Formula, System, Functional, Net spin moment (charge +2) [μB], Net spin moment (charge +1) [μB], Net spin moment (charge 0) [μB], Net spin moment (charge -1) [μB], Net spin moment (charge -2) [μB]
AlN, O–Hf complex (O_{N}–Hf_{Al}), HSE06, 0, 1, 0, 1, 0